Simulation summary

Sr3TiTaO7 (strontium titanium tantalum oxide) (Imm2) by r2SCAN => T_MFA 383 K, Curie-Weiss temperature θCW 380 K
Ca3PtO6 (R-3) by r2SCAN => magnetisation μ0M 0.17 T, spin polarization ratio at the Fermi level -100 %
Ti16Ru15Sb (titanium ruthenium antimonide) (Fm-3m) by PBEsol => ρ_calc 8.68 g/cc, ΔE vs. competing phases 54 meV per atom, total density of states (TDOS) at EF 0.39 per eV per atom
YPd4CuAl2 intermetallic (R-3m) by r2SCAN => number of 4d electrons per yttrium atom in filled states 1.8, mean energy of the filled yttrium 4d states measured from the Fermi level -2.52 eV, number of 4d electrons per palladium atom in filled states 9.4, mean energy of the filled palladium 4d states measured from the Fermi level -3.58 eV, number of 3d electrons per copper atom in filled states 9.7, mean energy of the filled copper 3d states measured from the Fermi level -2.69 eV